Calculated properties

When Co6Cu3AlIn2 (C2/m) is calculated with PBEsol, the minimum optical phonon frequency ω_min at the Γ point (imaginary modes negative) is 71.57 cm^-1.
When VWMo4 (Cmmm) is calculated with r2SCAN, the ΔEf is -0.08 eV atom⁻¹.
We ran r2SCAN+rVV10 on the trigonal GeO2(10-10)/monoclinic HfZrO4(10-2) [ferroelectric hafnia (210)] interface and found that its work per unit area to separate the interface into two free surfaces is 2.67 J/m2, its minimum interfacial distance is 1.76 Å and its interface dipole Δ is 0.68 eV.
We ran r2SCAN+rVV10 on ScU3Sb5 (P6_3/mcm) and found that its electron occupation of the 6d subshell per uranium atom is 2.6, its electron occupation of the 5f subshell per uranium atom is 3.0, its centre of gravity of the occupied U 5f states with respect to the Fermi energy is -0.83 eV, its electron occupation of the 3d subshell per scandium atom is 1.9, its centre of gravity of the occupied Sc 3d states with respect to the Fermi energy is -2.20 eV and its electron occupation of the 5s subshell per antimony atom is 1.5.
We ran RPBE on Ga2Pt4Rh (Ibam) (remark: −0.78 eV and −0.53 eV on other faces) and found that its RPBE adsorption energy of H relative to that of OH is -0.47 eV.
We ran r2SCAN on Pt2Pd8Sb (C2/m) and found that its CIE L* is 85, its CIELAB a* is 1, its CIE b* is 3 and its CIELAB chroma C* is 3.
When rhombohedral MoS2(0001) covered by orthorhombic BaZnF4(010) is calculated with r2SCAN+rVV10 with HSE06 band edges, the hole barrier from BaZnF4 into MoS2 is -3.54 eV and the electron barrier from MoS2 into BaZnF4 is 2.22 eV.
We ran r2SCAN on Sn7Ge2Si5 (R3m) and found that its average DOS within approximately ±0.4 eV of the Fermi level is 0.085 states/eV per atom.
When SnRhNiLaAs (P4/nmm) is calculated with r2SCAN, the R at λ = 450 nm is 47 %, the R at λ = 550 nm is 50 %, the R at λ = 633 nm is 52 % and the R at λ = 650 nm is 52 %.
We ran r2SCAN on PdNiSrAs2 (I4/mmm) and found that its electron occupation of the 3d subshell per nickel atom is 8.9, its centre of gravity of the occupied Ni 3d states with respect to the Fermi energy is -2.12 eV, its electron occupation of the 4d subshell per palladium atom is 9.3, its centre of gravity of the occupied Pd 4d states with respect to the Fermi energy is -2.86 eV, its electron occupation of the 4s subshell per arsenic atom is 1.7 and its centre of gravity of the occupied As 4s states with respect to the Fermi energy is -11.33 eV.
We ran PBEsol+DMFT at 600 K with U = 6.2 eV and a fixed double counting on Zr2Nb4Fe7 (R-3m) (u: 6.2, double counting: fixed, bands: pbesol, kelvin: 600) and found that its magnetic-ion PDOS normalized to the total DOS at the poorer DMFT gap edge (0 when the gap is absent or determined by a wide band) is 0.00 %.
We ran r2SCAN on Al4Ag2La (Cmmm) and found that its CIE L* is 84, its CIELAB a* is 2, its CIE b* is -1 and its CIELAB chroma C* is 3.
We ran r2SCAN on a (101)-oriented Ga4V2Hf surface (I4/mmm) (outermost layer 2 Ga, subsurface V) and found that its surface energy is 1.54 J/m2.
We ran r2SCAN on LaZr3F15 (R3m) and found that its ΔE_hull is 23 meV/atom, its cohesive energy Ec is 5.92 eV atom⁻¹ and its D_calc is 4.20 g/cm3.
When the (Mg_{Hf}–Ta_{Hf}) defect complex in HfO2 (Pca2_1) is calculated with HSE06 (remark: some electrons of Mg_Hf–Ta_Hf(-7) may be the host's own; Mg_Hf–Ta_Hf(-7) may not be converged; some electrons of Ta_Hf(-5) may be the host's own; Ta_Hf(-5) may not be converged), the pair binding energy ((Mg_{Hf}–Ta_{Hf})^7- formed from Mg_{Hf}^2- + Ta_{Hf}^5-, energy released on pairing) is -1.38 eV.
We ran r2SCAN+rVV10 on CdSb2Se2S2 (R-3m) and found that its computed energy gap is 0.52 eV.
When a (11-21)-oriented Al3Cu2Sr surface (P6/mmm) is calculated with r2SCAN, the vacuum work function is 3.68 eV.
We ran PET-MAD-S 1.6 (machine-learned potential) on Ag5Al (P4/mmm) (at 3 GPa) and found that its minimum optical phonon frequency ω_min at the Γ point (imaginary modes negative) is 64.93 cm^-1.
We ran r2SCAN on a (100)-oriented CoLaN3 surface (P-1) (d_slab = 8.1 Å) and found that its computed smallest valence-to-conduction band gap at the same k-point is 0.643 eV.
We ran r2SCAN on Co3Sc2Ge (P6_3/mmc) and found that its net magnetization is 0.59 Bohr magnetons per atom.
When VTiSiC3 (P3m1) (at 1.5 GPa) is calculated with r2SCAN, the minimum optical phonon frequency ω_min at the Γ point (imaginary modes negative) is 106.6 cm^-1.
When Ga3MnO6 (Ibca) is calculated with r2SCAN+U, the highest magnetic moment on any atom is 3.32 μ_B, the μ_0M_s is 0.00 T and the lowest energy among non-FM spin configurations, referenced to FM is -2 meV per magnetic atom.
We ran r2SCAN on Fe12Ce2P7 (P-6) and found that its average partial charge on cerium by Bader partitioning is 1.47 e, its average partial charge on iron by Bader partitioning is 0.29 e and its average partial charge on phosphorus by Bader partitioning is -0.92 e.
We ran r2SCAN+rVV10 with HSE06 band edges on C on O's site in Pd(IO3)2 (Pbca) (site 8c at 0.12 0.68 0.61, in equilibrium with the phases into which the crystal would decompose) (remark: further charges may be stable) and found that its defect formation energy at mid-gap is 6.10 eV.
We ran r2SCAN on Y6P2TeSe3 (C2/m) and found that its CIE L* is 47, its CIELAB a* is 26, its CIE b* is -5 and its CIELAB chroma C* is 27.
We ran r2SCAN on Ir3RhLa2Ge4 (P-4m2) and found that its elastic constant C11 is 221 GPa, its elastic constant C12 is 121 GPa, its elastic constant C13 is 124 GPa, its elastic constant C33 is 229 GPa, its elastic constant C44 is 65.3 GPa and its elastic constant C66 is 46.8 GPa.
We ran r2SCAN on a (001)-oriented CoUAs2 surface (P4/nmm) (outermost layer 2 As, subsurface U) and found that its vacuum work function is 5.26 eV.
When Zr4C2BiSb (P-6m2) is calculated with r2SCAN, the electron occupation of the 4d subshell per zirconium atom is 3.0, the electron occupation of the 2p subshell per carbon atom is 3.3, the centre of gravity of the occupied C 2p states with respect to the Fermi energy is -3.37 eV, the electron occupation of the 6s subshell per bismuth atom is 1.7, the centre of gravity of the occupied Bi 6s states with respect to the Fermi energy is -11.61 eV and the electron occupation of the 6p subshell per bismuth atom is 3.5.
We ran r2SCAN+rVV10 on PtBa4Sb2 (I-42d) and found that its ΔEf is -1.13 eV atom⁻¹.
When VSc2MnO6 (P1) is calculated with r2SCAN+U, the first moment of the normalized manganese partial phonon density of states is 197 cm^-1, the first moment of the normalized scandium partial phonon density of states is 276 cm^-1, the first moment of the normalized vanadium partial phonon density of states is 310 cm^-1 and the first moment of the normalized oxygen partial phonon density of states is 424 cm^-1.
We ran r2SCAN on AlMoTi2N2 (Imm2) (external pressure of 16 GPa) and found that its lattice parameter a is 4.083 Å, its b is 4.052 Å, its c-axis length is 8.096 Å, its D_calc is 6.117 g/cm3, its nearest-neighbor distance averaged over all atoms is 1.983 Å and its shortest Ti–neighbor distance in the first coordination shell is 2.003 Å.
We ran r2SCAN+rVV10 on TaHfSe (P4/nmm) (remark: metallic, and in good metals electrons carry most of the heat) and found that its B/G is 1.47, its longitudinal sound velocity is 3.50 km/s, its transverse elastic wave velocity vt is 2.09 km/s, its average sound speed v_avg is 2.31 km/s, its θ_Debye is 254 K and its lower limit of lattice thermal conductivity is 0.58 W/m·K.